Mg2Rh3Sn2 (#166) by r²SCAN => wavelength of the reflectance dip 390 nm, dip reflectivity R_dip 34 %
Y2Ru5ZnB2 (#127) by r²SCAN => wavelength of the reflectance dip 440 nm, dip reflectivity R_dip 41 %
PdAl2 (#139) by r²SCAN => wavelength of the reflectance dip 560 nm, dip reflectivity R_dip 50 %
Pt2TeSe (#160) by r2SCAN+rVV10 => wavelength of the reflectance dip 690 nm, dip reflectivity R_dip 49 %
Y3Pt4Si4 (Immm) by r²SCAN => wavelength of the reflectance dip 440 nm, dip reflectivity R_dip 28 %
HfZnGa (#187) by r²SCAN => wavelength of the reflectance dip 400 nm, dip reflectivity R_dip 44 %
Mg6GaSn (#123) by r²SCAN => wavelength of the reflectance dip 480 nm, dip reflectivity R_dip 75 %
Y5SnS4 (I4/m) by r²SCAN => wavelength of the reflectance dip 690 nm, dip reflectivity R_dip 23 %
Co2CrIn (#225) by r²SCAN => wavelength of the reflectance dip 460 nm, dip reflectivity R_dip 47 %
Sc3Zr4Al (#71) by r²SCAN => wavelength of the reflectance dip 690 nm, dip reflectivity R_dip 55 %
Sc3N2S (#194) by r²SCAN => wavelength of the reflectance dip 510 nm, dip reflectivity R_dip 13 %
Pd6ZnAl5 (Immm) by r²SCAN => wavelength of the reflectance dip 450 nm, dip reflectivity R_dip 16 %
BaAl2GeSi (#156) by r²SCAN => wavelength of the reflectance dip 700 nm, dip reflectivity R_dip 39 %
Nb3AsTe3 (#176) by r²SCAN => wavelength of the reflectance dip 450 nm, dip reflectivity R_dip 35 %
γ-Ag5Zn8 by r²SCAN => wavelength of the reflectance dip 620 nm, dip reflectivity R_dip 71 %
Ru2ZnGe (Fm-3m) by r²SCAN => wavelength of the reflectance dip 630 nm, dip reflectivity R_dip 26 %
Mg2InSn2 (#127) by r²SCAN => wavelength of the reflectance dip 480 nm, dip reflectivity R_dip 70 %
CaZn2 (#74) by r²SCAN => wavelength of the reflectance dip 720 nm, dip reflectivity R_dip 63 %
Hf6Sn2B (#189) by r²SCAN => wavelength of the reflectance dip 420 nm, dip reflectivity R_dip 37 %
Ca2IrPtZn (#44) by r²SCAN => wavelength of the reflectance dip 420 nm, dip reflectivity R_dip 40 %
WRuB (#12) by r²SCAN => wavelength of the reflectance dip 700 nm, dip reflectivity R_dip 52 %
Sr4AgIn3 (#123) by r²SCAN => wavelength of the reflectance dip 500 nm, dip reflectivity R_dip 51 %
Sr2IrPdAl4 (#38) by r²SCAN => wavelength of the reflectance dip 440 nm, dip reflectivity R_dip 35 %
Hf3Sn (Pm-3m) by r²SCAN => wavelength of the reflectance dip 560 nm, dip reflectivity R_dip 46 %
Hg3SnH4 (#2) by r²SCAN => wavelength of the reflectance dip 520 nm, dip reflectivity R_dip 52 %
La2Ni4Zn5 (#69) by r²SCAN => wavelength of the reflectance dip 570 nm, dip reflectivity R_dip 49 %
Y4Pd2Zn (R-3m) by r²SCAN => wavelength of the reflectance dip 400 nm, dip reflectivity R_dip 24 %
ZrSnSe3S (#31) by r2SCAN+rVV10 => wavelength of the reflectance dip 480 nm, dip reflectivity R_dip 26 %
YSc3Rh4 (#166) by r²SCAN => wavelength of the reflectance dip 430 nm, dip reflectivity R_dip 28 %
NiPtCuGa (#216) by r²SCAN => wavelength of the reflectance dip 620 nm, dip reflectivity R_dip 51 %
La4C2N5 (C2/m) by r²SCAN => wavelength of the reflectance dip 530 nm, dip reflectivity R_dip 22 %
LaYPdAg (#216) by r²SCAN => wavelength of the reflectance dip 460 nm, dip reflectivity R_dip 36 %